DFT results

CaCd2In in P4/mmm; GGA-PBEsol; formation energy from the elements -0.28 eV atom⁻¹
Pb<sub>2</sub>(BF<sub>4</sub>)F<sub>3</sub> in Fdd2, No. 43, spin-restricted; GGA-PBE; formation energy from the elements -2.55 eV atom⁻¹
TlInSiF<sub>6</sub> in P3m1, No. 156; r2SCAN+rVV10; formation energy from the elements -2.83 eV atom⁻¹
PrRh2B2 in Fddd, spin-restricted; GGA-PBE; formation energy from the elements -0.65 eV atom⁻¹